Calculated properties

compound  space group  system  theory  remark  result
Rb$_2$SnAs$_2$  Ibam  -  r2SCAN+rVV10  -  bulk modulus B 21 GPa
CdBe4Te5  I-4m2  electrons  HSE06 + spin-orbit coupling  -  S (300 K, doping 1e+18 cm⁻³) -435 μV K⁻¹; S (300 K, doping 1e+19 cm⁻³) -240 μV K⁻¹; S (300 K, doping 1e+20 cm⁻³) -100 μV K⁻¹; S (300 K, doping 1e+21 cm⁻³) -47 μV K⁻¹
Fm-3m Co2MnSi(110) on F-43m SiC(110)  -  -  r2SCAN+rVV10  -  minimum interfacial distance 1.97 Å; interface dipole Δ -0.51 eV
SrScNi$_2$Ga$_2$  P$\bar{3}$m1  -  DFT-r2SCAN  -  electronic density of states near the Fermi level (within about 0.2 eV) 0.809 states/eV per atom; Hill shear modulus 25.63 GPa; isotropic Young's modulus in the Voigt–Reuss–Hill (VRH) scheme 68.70 GPa; C$_{11}$ 125.5 GPa; C$_{12}$ 59.62 GPa; C$_{13}$ 45.70 GPa
Ge$_2$AsS$_2$  C2/m  -  r2SCAN+rVV10  -  optical dielectric constant (real part, 633 nm) 9.5; imaginary part of the dielectric function at 633 nm 8.8
MnP$_2$O$_7$  P2$_1$  evaluated at temperature T = 600 K  r2SCAN+U  -  third- to second-order force ratio F$_3$/F$_2$ in percent at classical thermal displacements 18; four-phonon scattering as a percentage of all scattering of heat-carrying phonons 28; coherences' conductivity κ$_C$ as a percentage of total lattice thermal conductivity 24
Au3ZnSb2  I4/mmm  -  DFT-r2SCAN  -  DOS(E$_F$) (with SOC) 0.40 per eV per atom
half-Heusler ScNiBi  -  Te replacing Bi  DFT-HSE06  further charges may be stable  (+1/0) level relative to the valence band maximum 0.24 eV; (+1/0) level's depth below the conduction band minimum 0.02 eV